DFT results

## Rb3KIn4As4H4 (R3m)
r²SCAN results
unit-cell volume (hexagonal axes, 48 atoms): 1258 Å³

## Hf$_4$V$_3$C$_3$Cl$_7$F (P3m1)
r²SCAN results
unit cell volume (Z = 1): 322.0 Å³

## B2 TiIr
HSE results
unit-cell volume: 29.60 Å³
number of atoms in the cell: 2
volume per atom: 14.80 Å³

## Tl$_2$HgSnS$_4$ (C2)
r²SCAN results
unit cell volume: 439.7 Å³
number of formula units Z: 2
volume per atom: 27.48 Å³